DFT results

We ran r2SCAN+rVV10 on CdSnSbP in Cc and found that its stiffness coefficient c44 is 34.7 GPa, its stiffness coefficient c55 is 34.4 GPa, its stiffness coefficient c66 is 16.9 GPa, its stiffness coefficient c15 is -0.6 GPa, its stiffness coefficient c25 is 1.8 GPa and its stiffness coefficient c35 is -0.8 GPa.

We ran r2SCAN on the La-Ni-Au compound La4Ni3Au in No. 25 and found that its stiffness coefficient c44 is 24.9 GPa, its stiffness coefficient c55 is 12.3 GPa and its stiffness coefficient c66 is 15.7 GPa.

When CdZn2S3 (cadmium zinc sulfide) in No. 9 is calculated with r2SCAN, the stiffness coefficient c46 is -10.9 GPa.

When (C4H10N2)(C6H6O2) in P-1 is calculated with r2SCAN+rVV10, the stiffness coefficient c44 is 8.5 GPa, the stiffness coefficient c55 is 15.7 GPa, the stiffness coefficient c66 is 9.9 GPa, the stiffness coefficient c14 is 5.2 GPa, the stiffness coefficient c15 is -14.4 GPa and the stiffness coefficient c16 is -7.6 GPa.

We ran r2SCAN on the Sr-Pt-In compound Sr3PtIn in No. 12 and found that its stiffness coefficient c46 is -3.4 GPa.

When FeUO4 (iron uranium oxide) in No. 29 is calculated with r2SCAN+U, the stiffness coefficient c11 is 225 GPa, the stiffness coefficient c12 is 112 GPa, the stiffness coefficient c13 is 91.3 GPa, the stiffness coefficient c22 is 178 GPa, the stiffness coefficient c23 is 101 GPa and the stiffness coefficient c33 is 165 GPa.

When beta-BaZrP2O8 is calculated with r2SCAN, the stiffness coefficient c11 is 168 GPa, the stiffness coefficient c12 is 79.2 GPa, the stiffness coefficient c13 is 31.5 GPa, the stiffness coefficient c33 is 82.3 GPa, the stiffness coefficient c44 is 44.0 GPa and the stiffness coefficient c14 is 13.2 GPa.

When Co2O3H3Br in No. 12 is calculated with r2SCAN+U, the stiffness coefficient c44 is 16.9 GPa, the stiffness coefficient c55 is 23.4 GPa, the stiffness coefficient c66 is 40.2 GPa, the stiffness coefficient c15 is 0.9 GPa, the stiffness coefficient c25 is 5.2 GPa and the stiffness coefficient c35 is -12.5 GPa.

We ran r2SCAN on Ba3Sc2O6 (barium scandium oxide) in No. 139 and found that its stiffness coefficient c11 is 158 GPa, its stiffness coefficient c12 is 96.9 GPa, its stiffness coefficient c13 is 61.4 GPa, its stiffness coefficient c33 is 165 GPa, its stiffness coefficient c44 is 43.2 GPa and its stiffness coefficient c66 is 82.5 GPa.

When Mg5TiAu6 in Immm is calculated with r2SCAN, the stiffness coefficient c11 is 165 GPa, the stiffness coefficient c12 is 81.7 GPa, the stiffness coefficient c13 is 46.8 GPa, the stiffness coefficient c22 is 121 GPa, the stiffness coefficient c23 is 83.3 GPa and the stiffness coefficient c33 is 160 GPa.

When the Sr-Pd-Ga compound Sr4Pd3Ga in No. 25 is calculated with r2SCAN, the stiffness coefficient c44 is 17.2 GPa, the stiffness coefficient c55 is 20.8 GPa and the stiffness coefficient c66 is 20.2 GPa.

We ran r2SCAN on Hf2ZrC2 (hafnium zirconium carbide) in No. 166 and found that its stiffness coefficient c11 is 372 GPa, its stiffness coefficient c12 is 83.0 GPa, its stiffness coefficient c13 is 62.3 GPa, its stiffness coefficient c33 is 319 GPa, its stiffness coefficient c44 is 29.2 GPa and its stiffness coefficient c14 is -32.0 GPa.

We ran r2SCAN on NdRh3B2 (neodymium rhodium boride) in No. 191 and found that its stiffness coefficient c11 is 387 GPa, its stiffness coefficient c12 is 109 GPa, its stiffness coefficient c13 is 180 GPa, its stiffness coefficient c33 is 251 GPa and its stiffness coefficient c44 is 103 GPa.

When CaMn4O6 (calcium manganese oxide) in No. 4 is calculated with r2SCAN+U and HSE06, the stiffness coefficient c46 is -6.1 GPa.

When the Sr-Ca-La-Co compound SrCaLa2Co in No. 123 is calculated with r2SCAN, the stiffness coefficient c11 is 55.1 GPa, the stiffness coefficient c12 is 24.0 GPa, the stiffness coefficient c13 is 16.6 GPa, the stiffness coefficient c33 is 49.9 GPa, the stiffness coefficient c44 is 14.6 GPa and the stiffness coefficient c66 is 21.8 GPa.

We ran r2SCAN on CaPdAs (calcium palladium arsenide) in No. 187 and found that its stiffness coefficient c11 is 163 GPa, its stiffness coefficient c12 is 92.1 GPa, its stiffness coefficient c13 is 46.8 GPa, its stiffness coefficient c33 is 69.1 GPa and its stiffness coefficient c44 is 29.3 GPa.

When the Ti-Pd-Pt compound Ti2PdPt in No. 123 is calculated with r2SCAN, the stiffness coefficient c11 is 240 GPa, the stiffness coefficient c12 is 165 GPa, the stiffness coefficient c13 is 145 GPa, the stiffness coefficient c33 is 301 GPa, the stiffness coefficient c44 is 95.3 GPa and the stiffness coefficient c66 is 126 GPa.

When Gd2Ti2O7 (gadolinium titanium oxide) in No. 36 is calculated with r2SCAN and HSE06, the stiffness coefficient c11 is 293 GPa, the stiffness coefficient c12 is 119 GPa, the stiffness coefficient c13 is 172 GPa, the stiffness coefficient c22 is 227 GPa, the stiffness coefficient c23 is 86.2 GPa and the stiffness coefficient c33 is 184 GPa.

We ran r2SCAN on Sr2ZrSnO6 (strontium zirconium tin oxide) in No. 14 and found that its stiffness coefficient c44 is 93.6 GPa, its stiffness coefficient c55 is 87.8 GPa, its stiffness coefficient c66 is 90.1 GPa, its stiffness coefficient c15 is -0.6 GPa, its stiffness coefficient c25 is 0.2 GPa and its stiffness coefficient c35 is 0.4 GPa.

We ran r2SCAN on the Y-Pd-In compound Y3Pd4In2 in No. 12 and found that its stiffness coefficient c46 is 7.4 GPa.

When Zr5Au3S (zirconium gold sulfide) in No. 193 is calculated with r2SCAN, the stiffness coefficient c11 is 241 GPa, the stiffness coefficient c12 is 101 GPa, the stiffness coefficient c13 is 98.2 GPa, the stiffness coefficient c33 is 188 GPa and the stiffness coefficient c44 is 42.5 GPa.

We ran r2SCAN on KNa2CuO2 (potassium sodium copper oxide) in No. 107 and found that its stiffness coefficient c11 is 79.4 GPa, its stiffness coefficient c12 is 15.2 GPa, its stiffness coefficient c13 is 36.7 GPa, its stiffness coefficient c33 is 56.4 GPa, its stiffness coefficient c44 is -0.3 GPa and its stiffness coefficient c66 is 25.7 GPa.

When Mg3AuAl3Si2 (magnesium gold aluminum silicide) in No. 189 is calculated with r2SCAN, the stiffness coefficient c11 is 166 GPa, the stiffness coefficient c12 is 52.7 GPa, the stiffness coefficient c13 is 47.0 GPa, the stiffness coefficient c33 is 172 GPa and the stiffness coefficient c44 is 42.9 GPa.

When the Ni-Rh-Ga compound Ni4RhGa5 in No. 123 is calculated with r2SCAN, the stiffness coefficient c11 is 226 GPa, the stiffness coefficient c12 is 156 GPa, the stiffness coefficient c13 is 171 GPa, the stiffness coefficient c33 is 209 GPa, the stiffness coefficient c44 is 95.7 GPa and the stiffness coefficient c66 is 93.9 GPa.

When huntite-type YGa3B4O12 is calculated with r2SCAN, the stiffness coefficient c11 is 369 GPa, the stiffness coefficient c12 is 213 GPa, the stiffness coefficient c13 is 109 GPa, the stiffness coefficient c33 is 248 GPa, the stiffness coefficient c44 is 56.9 GPa and the stiffness coefficient c14 is 20.5 GPa.

When La3Pd4Si4 in Immm is calculated with r2SCAN, the stiffness coefficient c11 is 135 GPa, the stiffness coefficient c12 is 76.0 GPa, the stiffness coefficient c13 is 89.9 GPa, the stiffness coefficient c22 is 168 GPa, the stiffness coefficient c23 is 91.1 GPa and the stiffness coefficient c33 is 180 GPa.

We ran r2SCAN+rVV10 and r2SCAN on BaTaNbS6 (barium tantalum niobium sulfide) in No. 143 and found that its stiffness coefficient c11 is 85.2 GPa, its stiffness coefficient c12 is 37.9 GPa, its stiffness coefficient c13 is 12.8 GPa, its stiffness coefficient c33 is 37.1 GPa, its stiffness coefficient c44 is 6.8 GPa and its stiffness coefficient c14 is 0.4 GPa.

We ran r2SCAN on Ba2AgAu6Si (barium silver gold silicide) in No. 166 and found that its stiffness coefficient c11 is 106 GPa, its stiffness coefficient c12 is 57.5 GPa, its stiffness coefficient c13 is 57.9 GPa, its stiffness coefficient c33 is 86.6 GPa, its stiffness coefficient c44 is 17.9 GPa and its stiffness coefficient c14 is -9.5 GPa.

When Zr4SiC2 in No. 63 is calculated with r2SCAN, the stiffness coefficient c44 is 105 GPa, the stiffness coefficient c55 is 122 GPa and the stiffness coefficient c66 is 143 GPa.

We ran r2SCAN on Rh4Zn3Si in I4/mmm and found that its stiffness coefficient c11 is 353 GPa, its stiffness coefficient c12 is 137 GPa, its stiffness coefficient c13 is 158 GPa, its stiffness coefficient c33 is 307 GPa, its stiffness coefficient c44 is 105 GPa and its stiffness coefficient c66 is 84.7 GPa.

We ran r2SCAN on BaLa2TiN4 (barium lanthanum titanium nitride) in No. 63 and found that its stiffness coefficient c44 is 29.5 GPa, its stiffness coefficient c55 is 59.1 GPa and its stiffness coefficient c66 is 27.3 GPa.

We ran r2SCAN on the Y-Ni-Ir compound Y2NiIr in No. 11 and found that its stiffness coefficient c44 is 43.8 GPa, its stiffness coefficient c55 is 35.9 GPa, its stiffness coefficient c66 is 46.2 GPa, its stiffness coefficient c15 is -4.0 GPa, its stiffness coefficient c25 is 4.6 GPa and its stiffness coefficient c35 is 12.0 GPa.